First-principles data

MnZn<sub>3</sub>Hg<sub>8</sub>Se<sub>12</sub> in P1 by r2SCAN+rVV10 => total spin moment per formula unit 0.00 μB
KCrS2 in R-3m by PBEsol => magnetic moment per formula unit 3.0 μB
BiAc<sub>2</sub>As in Fd-3m by r2SCAN+rVV10 => net moment 0.00 μB/formula unit
Sc<sub>3</sub>Ba<sub>4</sub>O<sub>8</sub> in I4/mmm by r2SCAN => total spin moment 0.00 μB/formula unit
Lu2MnS4 in Fd-3m by PBEsol (remark: other calculations of this phase find no net moment) => magnetic moment 5.00 μB/formula unit
MnCr<sub>2</sub>Mg<sub>2</sub>O<sub>8</sub> in Pmn2<sub>1</sub> by PBE+U (remark: another spin order may be lower) => magnetic moment 6.99 μB/formula unit
PdCu3Ga8 in P4/mmm by r2SCAN => total spin moment per formula unit 0.00 μB
Ga<sub>3</sub>K<sub>2</sub> in I4/mmm by r2SCAN => magnetic moment per formula unit 0.00 μB
RuFe<sub>2</sub>Cr in I4/mmm by LDA (remark: another spin order may be lower) => total magnetic moment per formula unit 0.79 μB
VNa<sub>2</sub>O<sub>3</sub> in C2/c by r2SCAN (remark: the magnetic order is undecided) => total magnetic moment 1.00 μB/formula unit
NiBi<sub>2</sub>O<sub>5</sub> in P-1 by r2SCAN+U+rVV10 (remark: the magnetic order is undecided) => magnetic moment 0.50 μB/formula unit
Ti<sub>16</sub>ScBi<sub>7</sub>O<sub>44</sub> in P1 by r2SCANh => magnetic moment 0.00 μB per formula unit